compound & symmetry & system & theory & remark & result & measured \\
\hline
orthorhombic Ga$_{2}$Ir$_{2}$Y$_{3}$ & Pbcm, no. 57 & - & r2SCAN meta-GGA & - & energy above hull 0.0 meV/atom; cohesive energy 5.52 eV/atom; states at Fermi level 0.53 per eV per atom; unenhanced Sommerfeld coefficient 8.75 mJ/(mol K²); density 8.92 g/cm³; formation energy with spin-orbit coupling -0.900 eV/atom & - \\
tetrarooseveltite (BiAsO$_{4}$) & - & - & r2SCAN meta-GGA & - & vibrational entropy (50 K) 13.8 J/(mol K); vibrational entropy (100 K) 40.8 J/(mol K); vibrational entropy (200 K) 91.8 J/(mol K); vibrational entropy (298 K) 133.2 J/(mol K); vibrational entropy (600 K) 222.0 J/(mol K); vibrational entropy (1000 K) 294.6 J/(mol K) & BiAsO4 (phase not stated): standard entropy = 168.07 J/(mol K) (298.15 K) \\
In-substituted Cu$_{2}$Al$_{3}$ (2 of 12 Al sites) & - & - & r2SCAN meta-GGA & it fails the test of stability & volume change on forming from the elements 0.696 %; heat of formation -0.134 eV/atom; energy above competing phases 0.058 eV/atom & - \\
hexagonal Cr$_{3}$V$_{2}$Ge & P6$_{3}$/mmc, no. 194 & - & r2SCAN meta-GGA & - & energy above hull 219 meV/atom; cohesive energy 3.93 eV/atom; states at Fermi level 0.37 per eV per atom; unenhanced Sommerfeld coefficient 5.28 mJ/(mol K²); density 7.23 g/cm³ & - \\
orthorhombic CuPtRhZr & Pmmm, no. 47 & - & r2SCAN meta-GGA & - & energy above hull 0.0 meV/atom; cohesive energy 5.98 eV/atom; states at Fermi level 0.18 per eV per atom; unenhanced Sommerfeld coefficient 1.68 mJ/(mol K²); density 12.4 g/cm³; formation energy with spin-orbit coupling -0.789 eV/atom & - \\
tetragonal PdCuNaF$_{6}$ & P4$_{2}$nm, no. 102 & - & r2SCAN meta-GGA & - & energy above hull 29 meV/atom; cohesive energy 3.54 eV/atom; states at Fermi level 0.13 per eV per atom; unenhanced Sommerfeld coefficient 2.70 mJ/(mol K²); density 4.52 g/cm³ & - \\
TiAlN2 & R-3m & (11-20) surface, 4.3 Å film & PBEsol+DMFT & - & electronic heat capacity coefficient γ 8.252 mJ/(mol K²) & - \\
Ba2Ca3Ga2 & C2/m & - & r2SCAN meta-GGA & - & energy above hull 57 meV/atom; cohesive energy 2.56 eV/atom; states at Fermi level 0.27 per eV per atom; unenhanced Sommerfeld coefficient 4.48 mJ/(mol K²); density 3.40 g/cm³ & - \\
orthorhombic CuSrSe$_{2}$ & Cmcm, no. 63 & biaxially strained by +1.2% in the (001) plane & PBEsol+DMFT & - & electronic heat capacity coefficient γ 1.268 mJ/(mol K²) & - \\
hexagonal IrLa$_{6}$Te$_{2}$ & P$\bar{6}$2m, no. 189 & - & r²SCAN+rVV10 & - & energy above hull 12 meV/atom; cohesive energy 5.26 eV/atom; states at Fermi level 0.70 per eV per atom; unenhanced Sommerfeld coefficient 14.94 mJ/(mol K²); density 7.77 g/cm³; formation energy with spin-orbit coupling -1.027 eV/atom & - \\
orthorhombic Ga$_{2}$IrLa$_{6}$ & Amm2, no. 38 & - & r2SCAN meta-GGA & - & energy above hull 29 meV/atom; cohesive energy 4.58 eV/atom; states at Fermi level 0.75 per eV per atom; unenhanced Sommerfeld coefficient 15.93 mJ/(mol K²); density 7.33 g/cm³; formation energy with spin-orbit coupling -0.535 eV/atom & - \\
hexagonal Cu$_{9}$Mn$_{3}$Sm$_{2}$P$_{7}$ & P$\bar{6}$, no. 174 & - & r2SCAN meta-GGA & - & energy above hull 0.0 meV/atom; states at Fermi level 0.09 per eV per atom; unenhanced Sommerfeld coefficient 4.4 mJ/(mol K²); density 6.91 g/cm³; net moment without 4f moments 4.81 μB per formula unit & - \\
orthorhombic SnSr$_{3}$Se$_{4}$ & Pmm2, no. 25 & - & r²SCAN+rVV10 & - & isochoric heat capacity (50 K) 93.6 J/(mol K); isochoric heat capacity (100 K) 159.2 J/(mol K); isochoric heat capacity (200 K) 188.0 J/(mol K); isochoric heat capacity (298 K) 194.4 J/(mol K); isochoric heat capacity (600 K) 198.4 J/(mol K); isochoric heat capacity (1000 K) 199.2 J/(mol K) & - \\
GdFeC2 & Amm2 & - & r2SCAN meta-GGA & - & energy above hull 19 meV/atom; cohesive energy 6.21 eV/atom; states at Fermi level 0.09 per eV per atom; unenhanced Sommerfeld coefficient 0.84 mJ/(mol K²); density 7.71 g/cm³ & - \\
CuGe2P3 & Imm2 & - & r2SCAN meta-GGA & - & lowest optical phonon at the zone centre (negative if imaginary) 85.31 cm⁻¹; mean linear thermal expansion coefficient at 300 K 6.461 10⁻⁶/K; mean Grüneisen parameter at 300 K 0.927; heat capacity at constant pressure at 300 K 131.76 J/(mol K); entropy at 298.15 K 157.08 J/(mol K) & CuGe2P3 (E1, F-43m): linear thermal expansion coefficient = 8.21 10⁻⁶/K; CuGe2P3 (phase not stated): heat capacity = 130 J/(mol K) (300 K) \\
triclinic AgIBr$_{5}$ & P$\bar{1}$, no. 2 & - & r²SCAN+rVV10 & - & energy above hull 46 meV/atom; cohesive energy 1.83 eV/atom; states at Fermi level 0.16 per eV per atom; unenhanced Sommerfeld coefficient 2.59 mJ/(mol K²); density 4.44 g/cm³; formation energy with spin-orbit coupling -0.111 eV/atom & - \\
Ga2GeO5 & Pnnm & - & r2SCAN meta-GGA & - & vibrational entropy (50 K) 8.0 J/(mol K); vibrational entropy (100 K) 32.0 J/(mol K); vibrational entropy (200 K) 89.6 J/(mol K); vibrational entropy (298 K) 140.8 J/(mol K); vibrational entropy (600 K) 256.0 J/(mol K); vibrational entropy (1000 K) 351.2 J/(mol K) & - \\
rhombohedral Ga$_{3}$Fe$_{4}$Ge & R3, no. 146 & - & PBEsol+DMFT & - & electronic heat capacity coefficient γ 71.032 mJ/(mol K²) & - \\
tetragonal Ni$_{2}$LaB$_{2}$C & I4/mmm, no. 139 & - & r2SCAN meta-GGA & - & vibrational entropy (50 K) 7.8 J/(mol K); vibrational entropy (100 K) 33.6 J/(mol K); vibrational entropy (200 K) 85.8 J/(mol K); vibrational entropy (298 K) 128.4 J/(mol K); vibrational entropy (600 K) 217.8 J/(mol K); vibrational entropy (1000 K) 289.8 J/(mol K) & - \\
orthorhombic Ga$_{2}$Ti$_{3}$Hf & Pmc2$_{1}$, no. 26 & - & r2SCAN meta-GGA & - & energy above hull 67 meV/atom; cohesive energy 4.76 eV/atom; states at Fermi level 0.61 per eV per atom; unenhanced Sommerfeld coefficient 8.64 mJ/(mol K²); density 7.28 g/cm³; formation energy with spin-orbit coupling -0.413 eV/atom & - \\
hexagonal MoGe$_{2}$ & P6$_{2}$22, no. 180 & - & PBEsol+DMFT & - & electronic heat capacity coefficient γ 0.885 mJ/(mol K²) & - \\
MnZn6Al & P4/mmm & - & r2SCAN meta-GGA & - & energy above hull 72 meV/atom; cohesive energy 1.97 eV/atom; states at Fermi level 0.30 per eV per atom; unenhanced Sommerfeld coefficient 5.76 mJ/(mol K²); density 6.84 g/cm³ & - \\
monoclinic V$_{2}$ZrHfS$_{8}$ & C2/m, no. 12 & freestanding sheet, 2-layer-thick film & PBEsol+DMFT & - & electronic heat capacity coefficient γ 61.10 mJ/(mol K²) & - \\
Ti2Ir5Pt & Pbam & - & r2SCAN meta-GGA & - & energy above hull 0.0 meV/atom; cohesive energy 7.15 eV/atom; states at Fermi level 0.48 per eV per atom; unenhanced Sommerfeld coefficient 9.12 mJ/(mol K²); density 18.08 g/cm³; formation energy with spin-orbit coupling -0.811 eV/atom & - \\